Compound	Space group	Theory	Result
Hf2GaSi	Amm2	r²SCAN	unit cell volume (8 atoms) 141.4 Å³; volume per atom 17.67 Å³
ZrFe2Pd9	P4/mmm	PET-OMat-S (machine-learned potential)	volume of the conventional unit cell 183.0 Å³; number of atoms in the cell 12
CoPt7	I4/mmm	MACE-MPA-0 (machine-learned potential)	unit-cell volume (Z = 2) 243.3 Å³
AgInO2	P3m1	LDA	volume of the unit cell 61.66 Å³; number of formula units Z 1
HCoO2	Cmcm	GGA-PBEsol	volume of the conventional unit cell (16 atoms) 120.0 Å³
cubic Laves phase GdPt2	-	GGA-PBEsol	unit cell volume (24 atoms) 441.2 Å³
VNiZn	Imm2	GGA-PBEsol	cell volume V 72.08 Å³; number of atoms in the cell 6
ScTaGe	I4/mmm	r²SCAN	unit cell volume 226.8 Å³; number of formula units Z 4